Simulation summary

With r2SCAN+rVV10, we obtain for monoclinic Ba4Sn2Bi5 in P2/m, monoclinic a bare plasma frequency ωpl of 3.44 eV, a Fermi-surface rms average of vF of 6.04 ×10⁵ m/s, a product of electrical resistivity ρ and carrier mean free path λ of 27.5 ×10⁻¹⁶ Ω m², an ωp,min of 2.31 eV, a largest principal plasma frequency of 4.02 eV and a product of resistivity and electron mean free path along the most favourable axis of 21.7 ×10⁻¹⁶ Ω m². Calculations on La3Zn4Ge2 in C2/m with r²SCAN yield a bare plasma frequency ωpl of 2.19 eV, a Fermi-surface rms average of vF of 3.32 ×10⁵ m/s, a product of electrical resistivity ρ and carrier mean free path λ of 36.0 ×10⁻¹⁶ Ω m², an ωp,min of 1.66 eV, a largest principal plasma frequency of 2.70 eV and a product of resistivity and electron mean free path along the most favourable axis of 24.1 ×10⁻¹⁶ Ω m². Calculations on tetragonal Pt6CdSn in P4/mmm, tetragonal with r²SCAN yield a bare plasma frequency ωpl of 4.41 eV, a Fermi-surface rms average of vF of 3.96 ×10⁵ m/s, a product of electrical resistivity ρ and carrier mean free path λ of 11.1 ×10⁻¹⁶ Ω m², an ωp,min of 4.21 eV, a largest principal plasma frequency of 4.50 eV and a product of resistivity and electron mean free path along the most favourable axis of 10.8 ×10⁻¹⁶ Ω m². Calculations on hexagonal Ca2Pt6Si3 in P-62m, hexagonal with r²SCAN yield a bare plasma frequency ωpl of 3.38 eV, a Fermi-surface rms average of vF of 4.73 ×10⁵ m/s, a product of electrical resistivity ρ and carrier mean free path λ of 21.6 ×10⁻¹⁶ Ω m², an ωp,min of 2.87 eV, a largest principal plasma frequency of 4.22 eV and a product of resistivity and electron mean free path along the most favourable axis of 14.4 ×10⁻¹⁶ Ω m². With r²SCAN, we obtain for tetragonal Y2Rh5SnB2 in P4/mbm, tetragonal a bare plasma frequency ωpl of 3.29 eV, a Fermi-surface rms average of vF of 5.73 ×10⁵ m/s, a product of electrical resistivity ρ and carrier mean free path λ of 26.8 ×10⁻¹⁶ Ω m², an ωp,min of 1.36 eV, a largest principal plasma frequency of 5.37 eV and a product of resistivity and electron mean free path along the most favourable axis of 10.3 ×10⁻¹⁶ Ω m². With r²SCAN, we obtain for tetragonal Sc4Pd3Ga16 in P4/mmm, tetragonal a bare plasma frequency ωpl of 3.53 eV, a Fermi-surface rms average of vF of 6.02 ×10⁵ m/s, a product of electrical resistivity ρ and carrier mean free path λ of 25.0 ×10⁻¹⁶ Ω m², an ωp,min of 2.63 eV, a largest principal plasma frequency of 3.91 eV and a product of resistivity and electron mean free path along the most favourable axis of 20.7 ×10⁻¹⁶ Ω m². Calculations on orthorhombic ScGa in Cmmm, orthorhombic with r²SCAN yield a bare plasma frequency ωpl of 3.52 eV, a Fermi-surface rms average of vF of 4.46 ×10⁵ m/s, a product of electrical resistivity ρ and carrier mean free path λ of 20.3 ×10⁻¹⁶ Ω m², an ωp,min of 3.19 eV, a largest principal plasma frequency of 4.02 eV and a product of resistivity and electron mean free path along the most favourable axis of 16.9 ×10⁻¹⁶ Ω m². With r²SCAN, we obtain for monoclinic SrMg3Ga in P21/m, monoclinic a bare plasma frequency ωpl of 3.45 eV, a Fermi-surface rms average of vF of 5.09 ×10⁵ m/s, a product of electrical resistivity ρ and carrier mean free path λ of 22.9 ×10⁻¹⁶ Ω m², an ωp,min of 2.85 eV, a largest principal plasma frequency of 4.14 eV and a product of resistivity and electron mean free path along the most favourable axis of 17.6 ×10⁻¹⁶ Ω m².